With GFN1-xTB (tight binding), we obtain for SnGe3Si6 in Imm2 (-1.5% biaxial strain in the (100) plane) (remark: without LO-TO splitting) a highest optical phonon frequency at Γ of 451 1/cm.
With PET-MAD-S 1.6 (machine-learned potential), we obtain for WCu6Al5 in Cmmm (remark: without LO-TO splitting) a highest optical phonon frequency at Γ of 401 1/cm.
Calculations on PbSe2 in Pa-3 with r²SCAN (remark: without LO-TO splitting) yield a highest optical phonon frequency at Γ of 270 1/cm.
With r²SCAN+rVV10, we obtain for KCuTe in P63/mmc (remark: without LO-TO splitting) a highest optical phonon frequency at Γ of 183 1/cm.
With SevenNet-l3i5 (machine-learned potential), we obtain for Ag2ZnPbTe4 in I-42m (remark: without LO-TO splitting) a highest optical phonon frequency at Γ of 162 1/cm.
Calculations on MgLi2PbS4 in I-42m with PBEsol+D3(BJ) (remark: without LO-TO splitting) yield a highest optical phonon frequency at Γ of 444 1/cm.
With GGA-PBEsol, we obtain for CaAuO2 in C2/m (at the lattice parameters of SrAuO2) (remark: without LO-TO splitting) a highest optical phonon frequency at Γ of 549 1/cm.
With PET-OMat-S (machine-learned potential), we obtain for K2PbSnBi2 in P3m1 (remark: without LO-TO splitting) a highest optical phonon frequency at Γ of 133 1/cm.
Calculations on BaSrAu2S2Cl2 in P4mm with PET-MAD-S 1.6 (machine-learned potential) (remark: without LO-TO splitting) yield a highest optical phonon frequency at Γ of 243 1/cm.
With r²SCAN+U, we obtain for NiSnF4 in P-1 (remark: without LO-TO splitting) a highest optical phonon frequency at Γ of 493 1/cm.
With r²SCAN, we obtain for Ta3ZrW2 in P4/mmm (remark: without LO-TO splitting) a highest optical phonon frequency at Γ of 185 1/cm.
With GGA-PBEsol, we obtain for A15 Cr3Ge (remark: without LO-TO splitting) a highest optical phonon frequency at Γ of 329 1/cm.
Calculations on NbIrTiAl in F-43m (on the lattice of NbIrCuAl) with HISS (remark: without LO-TO splitting) yield a highest optical phonon frequency at Γ of 362 1/cm.
With r²SCAN, we obtain for layered LiRhO2 in R-3m (remark: without LO-TO splitting) a highest optical phonon frequency at Γ of 523 1/cm.
With GFN1-xTB (tight binding), we obtain for Cu2ZnBr4 in P-42m (remark: without LO-TO splitting) a highest optical phonon frequency at Γ of 189 1/cm.
With HSE, we obtain for K4Sr4AsPBi2 in I4mm (remark: without LO-TO splitting) a highest optical phonon frequency at Γ of 190 1/cm.
Calculations on K2P3 in Fmmm with r²SCAN+rVV10 (remark: without LO-TO splitting) yield a highest optical phonon frequency at Γ of 519 1/cm.
Calculations on LaRu2SiAs in I4mm (+1% (001) biaxial strain) with r²SCAN (remark: without LO-TO splitting) yield a highest optical phonon frequency at Γ of 361 1/cm.
Calculations on rock-salt barium telluride in Fm-3m (-0.75% (001) biaxial strain) with GGA-PBEsol (remark: without LO-TO splitting) yield a highest optical phonon frequency at Γ of 101 1/cm.
Calculations on VPS4 in C2/m with r²SCAN+rVV10 (remark: has imaginary modes; without LO-TO splitting) yield a highest optical phonon frequency at Γ of 578 1/cm.
With r²SCAN+U, we obtain for SrMo(BO3)2 in R-3 (remark: without LO-TO splitting) a highest optical phonon frequency at Γ of 1200 1/cm.
Calculations on Cs2TlVF6 in R-3m with r²SCAN+U (remark: without LO-TO splitting) yield a highest optical phonon frequency at Γ of 523 1/cm.
With r²SCAN+rVV10, we obtain for Rb5Au3O2 in Pbam (remark: without LO-TO splitting) a highest optical phonon frequency at Γ of 568 1/cm.
Calculations on antimony sulfide in P21/c (+1.6% (010) biaxial strain) with r²SCAN+D3(BJ) (remark: without LO-TO splitting) yield a highest optical phonon frequency at Γ of 351 1/cm.